crystal, symmetry, system, theory, remark, result
AgIn2AlF6, Fm-3m, -, DFT-PBEsol, -, formation energy from the elements -2.24 eV/atom
RbSrCO3F, P-6m2, lattice parameters set to KSrCO3F values, DFT-r2SCAN, -, "nearest-neighbor distance averaged over all atoms 1.831 Å; ⟨d_NN⟩ (Rb site, 9-fold coordination) 2.964 Å"
Na9U3Si4O20F2, P2/m, -, r²SCAN+U shifted to the HSE06 gap, -, computed onset energy in excess of the band gap E_g 2.46 eV; absorption threshold for vertical transitions at α = 10 μm⁻¹ 4.85 eV; absorption coefficient at 589 nm from direct transitions 0.00 per μm; theoretical maximum power conversion efficiency of a 0.5 μm thick solar cell from direct absorption 0.7 %
Nd3CuO, Cmcm, -, DFT-r2SCAN, 4f moments left out, net spin moment 0.05 μ_B/atom
CaY2Si2, P4/mbm, -, DFT-r2SCAN, -, elastic modulus c11 129 GPa; elastic modulus c12 50.7 GPa; elastic modulus c13 36.9 GPa; elastic modulus c33 121 GPa; elastic modulus c44 59.5 GPa; elastic modulus c66 58.7 GPa
LaPdAuSn, P63mc, -, DFT-r2SCAN, -, per-atom electron population of the occupied La(5d) states 2.1; normalized first moment of the occupied La 5d projected density of states about E_F -2.62 eV; per-atom electron population of the occupied La(4f) states 0.2; normalized first moment of the occupied La 4f projected density of states about E_F -2.23 eV; per-atom electron population of the occupied Pd(4d) states 9.3; normalized first moment of the occupied Pd 4d projected density of states about E_F -2.96 eV
Zr3Mn2Pd, P4/mmm, -, LAK, "doubtful: the average over energy may be far from the value at the Fermi level itself, and can even change the other way", electronic density of states near the Fermi level (within about 0.2 eV) 0.293 states/eV per atom
LaUTiO6, P-31c, -, r²SCAN+U, -, hole mass parallel to the c-axis 48 m_0
orthorhombic Ag2GeO3(001) covered by fcc Pd(110), -, -, r²SCAN+rVV10 with HSE06 band edges, this method failed a lab check: a barrier's change between two metals on one substrate, electron Schottky barrier 0.39 eV; hole Schottky barrier 0.85 eV
SnVF5, Immm, -, r²SCAN+U, -, formation energy from the elements -2.79 eV/atom
Gd2NiO4, I4/mmm, -, r²SCAN+U, -, hull distance 144 meV per atom; ρ 8.44 g cm⁻³
scheelite GdTaO4, -, -, DFT-r2SCAN, -, energy offset ΔE to the next same-spin valence band 0.00 eV
LaPt5, P6/mmm, -, DFT-r2SCAN, -, CIELAB lightness L* 84; CIELAB red-green coordinate a* -3; b* value 5; chroma (C*_ab) 6
TiMoGaC, P63mc, -, DFT-r2SCAN, "metallic, and in good metals electrons carry most of the heat", bulk/shear modulus ratio 1.49; longitudinal sound velocity 6.99 km s⁻¹; transverse speed of sound 4.16 km s⁻¹; v_m 4.61 km s⁻¹; Debye temperature 579 K; minimum lattice thermal conductivity 1.5 W/m·K
Cu2HfSe2Te(110) slab, C2/m, 3.8 Å thick layer, r²SCAN+rVV10, -, surface electron affinity 4.40 eV
Ca2HfThBr12, Pmm2, -, r²SCAN+D3(BJ), -, formation energy from the elements -2.08 eV/atom